Simulation summary

PET-MAD-S 1.6 (machine-learned potential) predicts that InBAs2 (R3m) has a volume of the conventional unit cell (hexagonal axes) of 245.8 Å³ and a number of formula units Z of 3.